crystal, symmetry, method, result
IrPd8Pt2, No. 12, r2SCAN meta-GGA, Ir-5d N(E_F) per eV per Ir atom 2.19; Pd-4d N(E_F) per eV per Pd atom 1.13; Pt-5d N(E_F) per eV per Pt atom 1.40
MoRu4Zr5, No. 123, r2SCAN meta-GGA, Zr-4d N(E_F) per eV per Zr atom 0.30; Mo-4d N(E_F) per eV per Mo atom 1.46; Ru-4d N(E_F) per eV per Ru atom 0.24
AgCa2Ge4Pt3, No. 115, r2SCAN meta-GGA, Ca-3d N(E_F) per eV per Ca atom 0.33; Pt-5d N(E_F) per eV per Pt atom 0.28; Ag-4d N(E_F) per eV per Ag atom 0.10; Ge-4s N(E_F) per eV per Ge atom 0.043; Ge-4p N(E_F) per eV per Ge atom 0.44
Al4CoZr, No. 51, r2SCAN meta-GGA, Zr-4d N(E_F) per eV per Zr atom 1.65; Co-3d N(E_F) per eV per Co atom 0.97; Al-3p N(E_F) per eV per Al atom 0.19